With r2SCAN, we obtain for Sr3In9Ga2 (space group Immm) a states at the Fermi level of 0.33 per eV per atom.
With r2SCAN, we obtain for F₂O₁₂Sr₃Ta₄ (112̄3) (space group R3̄m) a surface energy of 1.2 J/m2.